Within DFT-r2SCAN, Ag6SnSb (space group P-6m2) is found to have an atomic volume of 19.1 Å3/atom. The random-alloy phase of As0.25Ga1.75O3 (space group C2/m) was studied in DFT-r2SCAN, where its atomic volume equals 10.9 Å3/atom. Within DFT-r2SCAN, Pt3AuZn2 (space group P4/mmm) is found to have an atomic volume of 14.9 Å3/atom. ZnIn2TiO6 (space group R3) (uniaxial [0001] strain of -1.5%) was studied in DFT-r2SCAN, where its atomic volume equals 11.5 Å3/atom.